DFT results

BaSiCl6 in Fm-3m | HSEsol+SOC (remark: doubtful) | harmonic average of the effective mass of holes over crystal directions 2.828 m_0
NaH₂I in P2₁/m, no. 11 | rev-vdW-DF2 (remark: doubtful) | harmonic average of the effective mass of holes over crystal directions 1.280 m_0
Pb3MgS2Se2 in R-3m | TASK | harmonic average of the effective mass of holes over crystal directions 0.231 m_0
SiO₂ in Cc, no. 9, +3% shear deformation between [010] and [001] | PBEsol (remark: doubtful) | harmonic average of the effective mass of holes over crystal directions 2.342 m_0
MgCdZn₃Se₅ in R3m, no. 160 | r2SCAN+D3(BJ) | harmonic average of the effective mass of holes over crystal directions 0.410 m_0
ScGaF₆ in Fm3̄m, no. 225 | r2SCAN (remark: doubtful) | harmonic average of the effective mass of holes over crystal directions 3.066 m_0
LiTaNb₂O₈ in Cm, no. 8 | r2SCAN (remark: doubtful) | harmonic average of the effective mass of holes over crystal directions 3.788 m_0
Cs₂Au₂TeSe in Amm2, no. 38, m/n superlattice, m = 1, n = 1 | mTASK | harmonic average of the effective mass of holes over crystal directions 0.984 m_0
Ta₄Ir₅Bi₅ in I4̄, no. 82 | r2SCAN | harmonic average of the effective mass of holes over crystal directions 0.640 m_0
C₄H₄S₂ in P2₁, no. 4 | HISS (remark: doubtful) | harmonic average of the effective mass of holes over crystal directions 3.288 m_0
NaRhTe₂ in P3̄m1, no. 164 | r2SCAN | harmonic average of the effective mass of holes over crystal directions 0.597 m_0
Cd₅MgS₄TeSe in Pm, no. 6 | r2SCAN+D3(BJ)-ATM | harmonic average of the effective mass of holes over crystal directions 0.454 m_0